Computed values

[HSE] CdTi2C in Cm: unit cell volume (Z = 2) = 119.0 Å³
[r²SCAN] W3Co2Al in P2: unit cell volume (Z = 12) = 976.3 Å³, volume per atom = 13.56 Å³
[GGA-PBE] Zr3Sn3N8 in P-6: unit cell volume (Z = 1) = 243.5 Å³
[GGA-PBEsol] Na3Tl2Br5 in C2/m: unit cell volume = 603.5 Å³, number of atoms in the cell = 20
[r²SCAN] Rh3Co2 in I4/mmm (remark: doubtful): unit cell volume (10 atoms) = 129.8 Å³
[PET-OMat-S (machine-learned potential)] hcp lithium: unit cell volume (2 atoms) = 40.22 Å³
[SevenNet-0+D3(BJ) (machine-learned potential)] Hf2ZrS6 in P-3m1: unit cell volume (Z = 1) = 194.0 Å³, volume per atom = 21.55 Å³
[GGA-PBEsol] ScPdGa in P-62m: unit cell volume (Z = 3) = 150.8 Å³
[LDA] HfZr3Ni2 in P4mm: unit cell volume = 103.3 Å³, number of atoms in the cell = 6
[r2SCAN+U+rVV10] Rb2HgMnBr6 in C2/m: unit cell volume (Z = 2) = 624.6 Å³, volume per atom = 31.23 Å³
[SG4] Sc2ZnCoGa4 in Amm2: unit cell volume = 250.5 Å³, number of formula units Z = 2
[GGA-PBEsol] Ca2RuSi2 in C2/m: unit cell volume (20 atoms) = 402.6 Å³, volume per atom = 20.13 Å³
[r²SCAN] BeCdGeO4 in I-4: unit cell volume (14 atoms) = 169.1 Å³
[r²SCAN] Rh2CdTe in P4/nmm: unit cell volume (Z = 2) = 169.1 Å³, volume per atom = 21.14 Å³
[r²SCAN] MnNiAl in P4/mmm: unit cell volume (6 atoms) = 74.46 Å³
[GGA-PBEsol] NaGaSe2 in R-3m: unit cell volume (hexagonal axes, 12 atoms) = 256.5 Å³
[r²SCAN] BeHfN2 in P3m1: unit cell volume (4 atoms) = 41.56 Å³, volume per atom = 10.39 Å³
[r²SCAN] Mg8Zn2Sn in C2/m: unit cell volume = 460.5 Å³, number of formula units Z = 2, volume per atom = 20.93 Å³
[r2SCAN+rVV10] PCl4 in Cm: unit cell volume (Z = 4) = 554.0 Å³
[r²SCAN] Ti3MoN5 in P-1: unit cell volume = 735.8 Å³, number of formula units Z = 8, volume per atom = 10.22 Å³
[r2SCAN+rVV10] CsEuS2 in R-3m: unit cell volume (hexagonal axes, Z = 3) = 364.0 Å³
[GGA-PBEsol] HfLiNi in I4mm: unit cell volume = 88.81 Å³, number of formula units Z = 2
[r²SCAN] Ru3Si in P4/mmm: unit cell volume (Z = 1) = 51.96 Å³
[PBE+D3(BJ)] Fe2STe in P21/m (remark: doubtful): unit cell volume = 150.8 Å³, number of atoms in the cell = 8